Computed values

CaGaN (#129) was studied in DFT-PBEsol, where its minimum optical phonon frequency ω$_{min}$ at the Γ point (imaginary modes negative) equals 103.7 cm⁻¹, its direction-averaged CLTE at 300 K equals 13.36 ppm/K, its basal-plane linear expansion coefficient α$_{⊥}$ at 300 K equals 16.36 ppm/K, its linear expansion coefficient α$_{∥c}$ at 300 K equals 7.378 ppm/K, its heat-capacity-weighted average of the mode Grüneisen parameters at 300 K equals 1.461 and its constant-pressure heat capacity at 300 K equals 65.52 J/(mol K).
Within DFT (r2SCAN), GaHf$_{2}$Ni$_{4}$Zn (#164) is found to have an E_above_hull of 5 meV/atom, a cohesive energy of 4.97 eV atom⁻¹, a Fermi-level density of states of 0.64 per eV per atom, an unrenormalized Sommerfeld coefficient γ$_{0}$ of 12.16 mJ/(mol K²), a ρ$_{calc}$ of 10.72 g/cc and an E$_{form}$ (SOC) of -0.521 eV atom⁻¹.
Cu$_{2}$Si$_{2}$Sr (#69) was studied in DFT-PBEsol, where its direction-averaged CLTE at 300 K equals 13.14 ppm/K, its heat-capacity-weighted average of the mode Grüneisen parameters at 300 K equals 1.634, its constant-pressure heat capacity at 300 K equals 118.25 J/(mol K) and its absolute entropy at 298.15 K equals 152.35 J/(mol K).
AuGe$_{2}$LaPd (#129) was studied in DFT (r2SCAN), where its E_above_hull equals 0.0 meV/atom, its cohesive energy equals 4.63 eV atom⁻¹, its Fermi-level density of states equals 0.36 per eV per atom, its unrenormalized Sommerfeld coefficient γ$_{0}$ equals 4.30 mJ/(mol K²), its ρ$_{calc}$ equals 9.69 g/cc and its E$_{form}$ (SOC) equals -0.797 eV atom⁻¹.
Within DFT-PBEsol, As$_{2}$Be$_{2}$Mg (#164) is found to have an absolute entropy at 298.15 K of 122.40 J/(mol K).
Au$_{3}$Pd$_{12}$Sb (#123) was studied in DFT (r2SCAN), where its E_above_hull equals 17 meV/atom, its cohesive energy equals 4.02 eV atom⁻¹, its Fermi-level density of states equals 0.98 per eV per atom, its unrenormalized Sommerfeld coefficient γ$_{0}$ equals 37.0 mJ/(mol K²), its ρ$_{calc}$ equals 13.16 g/cc and its E$_{form}$ (SOC) equals -0.152 eV atom⁻¹.
Within DFT (r2SCAN), Nb$_{4}$RhTa$_{4}$ (#139) is found to have an E_above_hull of 0.0 meV/atom, a cohesive energy of 7.19 eV atom⁻¹, a Fermi-level density of states of 0.85 per eV per atom, an unrenormalized Sommerfeld coefficient γ$_{0}$ of 18.00 mJ/(mol K²), a ρ$_{calc}$ of 12.71 g/cc and an E$_{form}$ (SOC) of -0.190 eV atom⁻¹.
Ag$_{3}$Te$_{4}$Zr (#215) was studied in r²SCAN, harmonic, at constant volume, where its molar heat capacity at constant volume at 298 K (harmonic, r²SCAN) equals 194.4 J/(mol K).